{"compound": "CaMgAl", "space_group": "Pmmn", "method": "r2SCAN", "states at the Fermi level per eV per atom of its element (Ca 3d)": 0.33, "states at the Fermi level per eV per atom of its element (Al 3p)": 0.73}
{"compound": "SrCaMo₂O₈", "space_group": "I4̄m2", "system": "point defect Ta_Mo (site 1 of 2), sublattice concentration 1/8", "method": "PBEsol", "substitution energy [eV]": 0.6}
{"compound": "Pd₂AuBi₄", "space_group": "R3̄m", "method": "r2SCAN+rVV10", "shear modulus [GPa]": 18.2, "Young's modulus [GPa]": 51.2, "Poisson ratio": 0.41, "density [g/cm³]": 12, "hydrostatic bulk modulus [GPa]": 89.8, "universal anisotropy index": 1.5}
{"compound": "Sc₃Co", "space_group": "Pnma", "method": "r2SCAN", "mean Bader charge (Sc) [e]": 0.98, "mean Bader charge (Co) [e]": -2.95}
{"compound": "AgIr(SO₄)₂", "space_group": "C2/m", "system": "point defect Sr_Ag", "method": "r2SCAN with HSE06 band edges", "remark": "further charges may be stable", "transition level above valence band (+1/0) [eV]": 2.48, "transition level below conduction band (+1/0) [eV]": 1.14}
{"compound": "K₂SBr₂Cl₄", "space_group": "I4/m", "method": "r2SCAN+rVV10", "energy above hull [meV/atom]": 17, "cohesive energy [eV/atom]": 2.59, "density [g/cm³]": 2.88}
{"compound": "YbRe₂O₈", "space_group": "P3̄m1", "method": "r2SCAN+rVV10", "mean Bader charge (Yb) [e]": 1.95, "mean Bader charge (Re) [e]": 2.91, "mean Bader charge (O) [e]": -0.97}
{"compound": "TiCrC", "space_group": "P6̄2m", "method": "r2SCAN", "wavelength (dip in reflectance) [nm]": 420, "reflectance (dip in reflectance) [%]": 49}
{"compound": "MgAuSb", "space_group": "F4̄3m", "method": "r2SCAN", "relative energy of the ZrBeSi-type form [meV per atom]": 316}
{"compound": "La₇RuPt₄", "space_group": "Cm", "method": "r2SCAN", "elastic constant (C11) [GPa]": 87.5, "elastic constant (C12) [GPa]": 50.9, "elastic constant (C13) [GPa]": 42.7, "elastic constant (C22) [GPa]": 87.4, "elastic constant (C23) [GPa]": 40.0, "elastic constant (C33) [GPa]": 82.0}
{"compound": "Sc₂S₃", "space_group": "Fddd", "method": "r2SCAN", "bulk modulus [GPa]": 62}
{"compound": "C₈H₈BiCl₃N₄", "space_group": "P1̄", "method": "r2SCAN+rVV10", "mean Bader charge (Bi) [e]": 1.78, "mean Bader charge (C) [e]": 0.56, "mean Bader charge (N) [e]": -1.31, "mean Bader charge (H) [e]": 0.12, "mean Bader charge (Cl) [e]": -0.66}
{"compound": "KCrP₂Se₅S₂", "space_group": "C2", "method": "r2SCAN+rVV10", "hole mass (along [101]) [m_e]": 2.5, "hole mass (at 16° from [10−1]) [m_e]": 12, "hole mass (along b) [m_e]": 14}
{"compound": "GaAs(110) with an Al overlayer", "method": "r2SCAN with HSE06 band edges", "remark": "this method failed a lab check: a barrier's change between two contacts on one III–V crystal; this method failed a lab check: a barrier's change between two nitrides or other such compounds on Si or Ge", "electron barrier [eV]": 0.625, "hole barrier [eV]": 0.600, "measured": "Al on GaAs: Schottky barrier for electrons 0.8 eV ((111) face, 300 K, n-type, CE surface, I-V), Schottky barrier for holes 0.63 eV (298 K, vacuum-cleaved surface, capacitance intercept)"}
{"compound": "BaSiP₂", "space_group": "I4̄2d", "method": "r2SCAN+rVV10", "formation energy [eV/atom]": -0.9}
{"compound": "BaCu4Se4", "space_group": "I4/m", "method": "r2SCAN", "electrons per atom (filled shells, Ba 5p)": 6.0, "band centre from the Fermi level (filled shells, Ba 5p) [eV]": -13.13, "electrons per atom (filled shells, Cu 3d)": 9.7, "band centre from the Fermi level (filled shells, Cu 3d) [eV]": -2.37, "electrons per atom (filled shells, Se 4p)": 4.9, "band centre from the Fermi level (filled shells, Se 4p) [eV]": -2.78}
{"compound": "Sc₃Zn₂Ga", "space_group": "P3̄m1", "method": "LDA", "calculated band gap [eV]": 0.0}
{"compound": "DyBi₂O₄I", "space_group": "P4/mmm", "system": "holes", "method": "r2SCAN + SOC", "Seebeck coefficient at 900 K (doping 1e+18 per cm³) [μV/K]": 727, "Seebeck coefficient at 900 K (doping 1e+19 per cm³) [μV/K]": 530, "Seebeck coefficient at 900 K (doping 1e+20 per cm³) [μV/K]": 333, "Seebeck coefficient at 900 K (doping 1e+21 per cm³) [μV/K]": 148}
{"compound": "Y₅Bi₄S", "space_group": "I4/m", "method": "r2SCAN+rVV10", "remark": "metallic, and in good metals electrons carry most of the heat", "bulk over shear modulus": 1.62, "longitudinal sound speed [km/s]": 3.99, "transverse sound speed [km/s]": 2.32, "mean sound speed [km/s]": 2.57, "Debye temperature [K]": 249, "minimum lattice thermal conductivity [W/(m K)]": 0.51}
{"compound": "Fe₃GaAl₂", "space_group": "P4/mmm", "method": "r2SCAN", "remark": "doubtful: it relaxed to a cell whose proportions differ from the given one's by over 8%", "volume [Å³/atom]": 13}
{"compound": "BaAuGaGe2", "space_group": "I-4m2", "method": "r2SCAN", "quadrupole coupling size (Ga) [MHz]": 26.7, "highest NQR line (Ga) [MHz]": 13.3, "field gradient Vzz (Ge) [×10²¹ V/m²]": -4.84, "field gradient's asymmetry (Ge)": 0.65, "quadrupole coupling size (Ge) [MHz]": 22.9, "highest NQR line (Ge) [MHz]": 3.69}
{"compound": "HgIn₂Se₃", "space_group": "Pmma", "system": "(1 0 0) slab", "method": "r2SCAN+rVV10", "surface energy [J/m2]": 0.3}
{"compound": "Fm3̄m YH₂(111) covered by Fm3̄m Ni(111)", "method": "r2SCAN+rVV10", "work of separation [J/m²]": 2.70, "shortest distance across [Å]": 1.61, "contact potential [eV]": 2.08}
{"compound": "P6₃/mmc MgMoN₂(101̄2)/C2/m Al₂O₃(100) interface", "method": "r2SCAN+rVV10 with HSE06 band edges", "valence offset (film less substrate) [eV]": 3.17, "conduction offset (film less substrate) [eV]": -2.19}
{"compound": "Hf2CrMn", "space_group": "Fm-3m", "system": "-2% uniaxial strain along [111]", "method": "LDA", "magnetic moment [μB/atom]": 0.5}
{"compound": "Rb2SrPa2O7", "space_group": "I4/mmm", "method": "r2SCAN", "mean Bader basin volume (Rb) [Å³]": 27.1, "mean Bader basin volume (Sr) [Å³]": 17.9, "mean Bader basin volume (Pa) [Å³]": 15.7, "mean Bader basin volume (O) [Å³]": 16.6}
{"compound": "ZnGeAsP", "space_group": "Cc", "system": "bands: hse06, direction: fastest, kelvin: 300, field: 100, length: 50", "method": "ensemble Monte Carlo (on r2SCAN's valleys corrected by HSE06)", "electron mobility along the field by Monte Carlo [cm²/(V s)]": 1500}
{"compound": "CoInCrS₃", "space_group": "P2₁/m", "method": "r2SCAN", "states at the Fermi level [per eV per atom]": 0.14}
{"compound": "LiMn(CO₃)₂", "space_group": "P1̄", "method": "HSE06", "sizes of the largest moments within atomic spheres (Mn) [μB]": 3.42}
{"compound": "Hf₃TaZn₂", "space_group": "P4/mmm", "method": "r2SCAN", "absorption of a small sphere in water (400 to 700 nm) [μm²/μm³]": 13, "absorption of a small sphere in water (700 to 1350 nm) [μm²/μm³]": 5.4}
{"compound": "Pd₃AgZn", "space_group": "C2/m", "method": "r2SCAN", "reflectance (450 nm) [%]": 53, "reflectance (550 nm) [%]": 59, "reflectance (633 nm) [%]": 61, "reflectance (650 nm) [%]": 62}
{"compound": "Ag₂CdSnSeS₃", "space_group": "Cm", "system": "point defect V_Sn", "method": "r2SCAN+rVV10 with HSE06 band edges", "zero phonon line (electron capture at charge +2) [eV]": 0.68, "relaxation energy (electron capture at charge +2) [eV]": 0.57, "mean phonon energy (electron capture at charge +2) [meV]": 28, "lower bound on the Huang Rhys factor (electron capture at charge +2)": 20.4, "classical barrier to nonradiative capture (electron capture at charge +2) [eV]": 0.01}